First-principles data

When Ba1 N3 Ru1 [Pmc21, no. 26] is calculated with DFT (PBEsol), the volume of the conventional unit cell (10 atoms) is 175.1 Å³.

When vacancy-ordered double perovskite Rb2PtBr6 [Fm-3m, no. 225] is calculated with SOGGA11, the volume of the conventional unit cell is 1575 Å³, the number of atoms in the cell is 36 and the volume per atom is 43.76 Å³.

We ran WC on PdAu7 [Cmmm] and found that its cell volume V (Z = 2) is 272.4 Å³ and its volume per atom is 17.03 Å³.

When Cl2 Na1 [I4/mmm, no. 139] is calculated with DFT (PBEsol), the cell volume V (12 atoms) is 315.3 Å³ and the volume per atom is 26.27 Å³.

When InAl3N4 [Pmn21] is calculated with r2SCAN meta-GGA, the unit-cell volume is 184.3 Å³ and the number of formula units Z is 2.

We ran vdW-DF3-opt2 on Au3 S4 Ti1 Tl1 [P-43m, no. 215] and found that its volume of the unit cell (Z = 1) is 221.9 Å³.

We ran DFT (PBE) on Au [Im-3m, no. 229] and found that its volume of the conventional unit cell (2 atoms) is 36.07 Å³.

We ran DFT (PBE) on niccolite (NiAs) and found that its volume of the unit cell is 58.15 Å³ and its number of formula units Z is 2.

When Pt3 S8 [R-3, no. 148] is calculated with DFT (PBEsol), the volume of the unit cell (hexagonal axes) is 582.7 Å³ and the number of formula units Z is 3.

We ran r2SCAN meta-GGA on Al4 Co5 Ru1 Ti1 W1 [Pmmm, no. 47] and found that its cell volume is 150.3 Å³ and its number of formula units Z is 1.

We ran MACE-MPA-0 (machine-learned potential) on Cu1 O4 Pr2 [I4/mmm, no. 139] and found that its unit cell volume (14 atoms) is 199.5 Å³.

We ran MACE-MPA-0 (machine-learned potential) on Al2 Pt1 [I4/mcm, no. 140] and found that its cell volume V (12 atoms) is 194.6 Å³ and its volume per atom is 16.22 Å³.

We ran PET-MAD-S 1.6 (machine-learned potential) on ZnHg3Te4 [P-43m] and found that its conventional cell volume is 268.7 Å³ and its number of atoms in the cell is 8.

We ran r²SCAN+U on La2CoGaO6 [R-3] and found that its cell volume V (hexagonal axes) is 340.8 Å³ and its number of atoms in the cell is 30.

When F5 Hg2 Te1 [Cm, no. 8] is calculated with r²SCAN+rVV10, the unit cell volume is 1731 Å³ and the number of formula units Z is 12.

We ran PET-OMat-S (machine-learned potential) on MnP-type IrSi and found that its unit-cell volume (Z = 4) is 116.2 Å³ and its volume per atom is 14.53 Å³.